Computed values

FeRhScSi2 [I-4m2] was studied in r²SCAN, where its calculated band gap equals 0.0 eV.
O5Ta2 [C2] was studied in r²SCAN, where its calculated band gap equals 2.9 eV. Experimentally, O5Ta2 (phase not stated) has a band gap of 3.9 eV.
Li2(NH3)Te [P21/c] was studied in G0W0 with spin-orbit coupling, where its calculated band gap equals 4.3 eV.
Within HSE06, AuGeSe3 [C2/m] is found to have a calculated band gap of 0.0 eV.
BaHfLa3O12ScY2 [P21] was studied in HSE06, where its calculated band gap equals 6.0 eV.
The (11-20) surface plane of AlCoCu2 [R3m] (thickness t = 7.8 Å) was studied in HSE06, where its calculated band gap equals 0.0 eV.
BSn3Ti5 [P63/mcm] was studied in r²SCAN, where its calculated band gap equals 0.0 eV.
CuPt-ordered AsGa2P [R3m] was studied in GLLB-SC, where its calculated band gap equals 1.8 eV. In experiments on GaP0.5As0.5 (alloy, F-43m), the band gap is 2.05 eV.